Computed values

[r2SCAN meta-GGA] SrMnNb2N4 (space group No. 63): energy above hull = 83 meV/atom, cohesive energy = 5.69 eV/atom, states at Fermi level = 0.09 per eV per atom, unenhanced Sommerfeld coefficient = 1.76 mJ/(mol K²), density = 6.63 g/cm³